- Rh<sub>6</sub>VO<sub>24</sub>P<sub>5</sub> [Amm2]: r²SCAN Fröhlich hole–LO-phonon coupling constant α 1.14, large-polaron binding energy E<sub>p</sub> (holes) 111.7 meV